Calculated properties

crystal	symmetry	method	ω_p [eV]	rms electron group velocity at E_F [×10⁵ m/s]	resistivity–mean free path product (ρλ) [×10⁻¹⁶ Ω m²]	ħω_p,min [eV]	ω_p,max [eV]	ρλ product along the best axis [×10⁻¹⁶ Ω m²]
AuNb2S6	C2/m	r²SCAN+rVV10	2.12	3.92	48.1	0.55	3.44	18.9
As2CaNi5	No. 71	r2SCAN	3.12	2.81	15.9	3.04	3.24	13.9
Pd3AuIn	Cmcm	r2SCAN	5.48	6.94	11.8	5.33	5.72	10.5
Bi2Ni3S2	No. 166	r2SCAN	4.78	6.17	14.0	4.69	4.96	13.0
SrCa2Zn2Si2	R-3m	r²SCAN+rVV10	1.51	2.82	66.3	1.44	1.64	50.9
Sr3CaRh	C2221	r²SCAN+rVV10	2.61	4.12	30.6	2.54	2.65	29.7
Sr2CoTiO6	P4/mmm	r²SCAN+U	2.21	5.49	55.7	2.19	2.22	53.8
PRh4Si	No. 166	r2SCAN	6.93	7.60	8.07	6.91	6.97	7.96